First-principles data

Compound  Symmetry  Method  Local magnetic moment on Cr [μB]  Local magnetic moment on Mn [μB]  Local magnetic moment on Co [μB]
cubic CrMnCoGe  F-43m  r²SCAN  2.71  -2.30  1.48